Calculated properties

La4Ag3Si (P4/mmm); r²SCAN; occupation n_3p per Si atom: 2.8; centre of gravity of the occupied Si 3p states with respect to the Fermi energy: -1.66 eV
Sr2Au3ZnAl4 (P-4m2); r²SCAN; occupation n_5d per Au atom: 9.6; centre of gravity of the occupied Au 5d states with respect to the Fermi energy: -5.37 eV; occupation n_3d per Zn atom: 10; centre of gravity of the occupied Zn 3d states with respect to the Fermi energy: -7.52 eV; occupation n_3p per Al atom: 2.6; centre of gravity of the occupied Al 3p states with respect to the Fermi energy: -2.78 eV
Sc2Zn2Ga (Cmmm); r²SCAN; occupation n_4p per Ga atom: 2.8; centre of gravity of the occupied Ga 4p states with respect to the Fermi energy: -2.44 eV
Y3Mg7Ir4 (C2/m); r²SCAN; occupation n_4d per Y atom: 2.2; centre of gravity of the occupied Y 4d states with respect to the Fermi energy: -2.44 eV; occupation n_5d per Ir atom: 8.6; centre of gravity of the occupied Ir 5d states with respect to the Fermi energy: -2.33 eV